DFT results

ZrVNb2N4 (P3m1) was studied in TPSS, where its conventional cell volume equals 85.26 Å³ and its number of atoms in the cell equals 8.
Ta4AlGe (I422) was studied in PBEsol, where its cell volume V (Z = 2) equals 199.2 Å³.
InGaAl2O6 (R3) was studied in PBEsol, where its cell volume (hexagonal axes, 30 atoms) equals 294.2 Å³ and its volume per atom equals 9.808 Å³.
Within r2SCAN, Mg3Sc4O8 (R-3m) is found to have a conventional cell volume (hexagonal axes) of 489.1 Å³ and a number of formula units Z of 3.
β-TiCu3 was studied in EAM (force field), where its conventional cell volume (8 atoms) equals 106.1 Å³ and its volume per atom equals 13.27 Å³.
Co (Fm-3m) was studied in PBEsol, where its volume of the unit cell equals 41.46 Å³, its number of atoms in the cell equals 4 and its volume per atom equals 10.36 Å³.
MgAl2Se4 (I-42m) was studied in PET-OMat-S (machine-learned potential), where its unit cell volume equals 361.9 Å³ and its number of formula units Z equals 2.
Zn4BiSb7 (P2_1) was studied in r2SCAN+rVV10, where its volume of the unit cell (Z = 2) equals 746.9 Å³.
InBAsP (Pmn2_1) was studied in PET-OMat-S (machine-learned potential), where its cell volume V (Z = 2) equals 154.4 Å³.
Within r2SCAN, ZrAg3Si (C2/m) is found to have a cell volume V (160 atoms) of 2800 Å³.
Within r2SCAN, Th6C (C2/m) is found to have a cell volume V (Z = 2) of 409.9 Å³.
Within PBE+D3(BJ), KNaO (F-43m) is found to have a volume of the conventional unit cell (12 atoms) of 217.8 Å³.
Within r2SCAN, lacunar spinel AlMo4S8 (F-43m) is found to have a cell volume V (Z = 4) of 937.6 Å³.
Within r2SCAN, α-tungsten(VI) oxide (P4/ncc) is found to have a unit-cell volume of 217.3 Å³ and a number of formula units Z of 4.
SnPBr (P4_1) was studied in PBEsol, where its unit cell volume equals 343.7 Å³, its number of formula units Z equals 4 and its volume per atom equals 28.64 Å³.
Within r2SCAN, YZrPt2 (P21/m) is found to have a unit-cell volume of 165.0 Å³, a number of atoms in the cell of 8 and a volume per atom of 20.62 Å³.